Calculated properties

ordered W0.5Mo0.5Te0.5Se1.5 (space group P-6m2), at 300 K | r2SCAN+rVV10 | lattice thermal conductivity (a) 42 W/(m K) | lattice thermal conductivity (b) 42 W/(m K) | lattice thermal conductivity (c) 1.3 W/(m K)
AuCdIn (space group R-3m) | r2SCAN, for the best-conducting or the mean polarisation | energy of the lowest plasmon for the best-conducting or the mean polarisation 8.19 eV
NbC(100)/BAs(100) interface | r2SCAN+rVV10 (remark: this method failed a lab check: work of separation) | work of separation 1.71 J/m²
BaTa4O6 (space group P4/mmm) | r²SCAN | plasma frequency 3.26 eV | rms Fermi velocity 5.53 ×10⁵ m/s | resistivity times mean free path 26.7 ×10⁻¹⁶ Ω m² | lowest plasma frequency 2.75 eV | highest plasma frequency 3.49 eV | resistivity times mean free path along best axis 24.9 ×10⁻¹⁶ Ω m²
monoclinic ZrO2 (space group P21/c), Hf on Zr's site next to a vacancy of O | r²SCAN | lowest energy found relative to the nearest pair (charge +2, 3.61 Å apart) 0.05 eV | lowest energy found relative to the nearest pair (charge +2, 3.75 Å apart) 0.01 eV | lowest energy found relative to the nearest pair (charge +2, 3.96 Å apart) 0.02 eV | lowest energy found relative to the nearest pair (charge +2, 4.31 Å apart) 0.01 eV | lowest energy found relative to the nearest pair (charge +2, 4.57 Å apart) 0.01 eV | lowest energy found relative to the nearest pair (charge +2, 4.81 Å apart) 0.02 eV
CrTe2 (space group P63mc) | r2SCAN+rVV10 | formation energy -0.35 eV per atom
Cr8Al (space group I4/mmm) | MS2 | density of states within about 0.2 eV of the Fermi level 0.672 states/eV per atom
Ca5Sn2P6 (space group Pbam) | r²SCAN | mean on site force constant (Ca) 69 N/m | mean on site force constant (Sn) 180 N/m | mean on site force constant (P) 107 N/m
VAlGe (space group Fdd2) | r²SCAN | plasma frequency 2.68 eV | rms Fermi velocity 3.77 ×10⁵ m/s | resistivity times mean free path 27.5 ×10⁻¹⁶ Ω m² | lowest plasma frequency 2.42 eV | highest plasma frequency 3.04 eV | resistivity times mean free path along best axis 20.2 ×10⁻¹⁶ Ω m²
MnSe (space group Cmcm), on the lattice of TiSe | LDA | net magnetic moment 1.93 μB per atom
Mg4Pd3Ag (space group R-3m) | r²SCAN | interband ε2 (3 eV) 7.6 | interband ε2 (5 eV) 2.9
CaAgAs (space group Pnma) | r2SCAN shifted to the HSE06 gap | refractive index at long wavelengths 3.57 | electronic permittivity 12.7 | refractive index at 589 nm 4.32 | birefringence at long wavelengths 0.146 | birefringence at 589 nm 1.145 | onset of direct absorption at 1 per μm 0.50 eV